Computed values

Formula & Space group & Functional & E_above_hull [meV/atom] & Cohesive energy per atom [eV/atom] & DOS at the Fermi level [per eV per atom] & γ_bare [mJ/(mol K²)] & Crystal density [g cm⁻³] & Formation energy per atom including spin-orbit coupling [eV/atom] \\
\hline
Hf2NbFe & P4/mmm & r²SCAN & 98 & 5.95 & 0.73 & 6.88 & 11.75 & -0.007 \\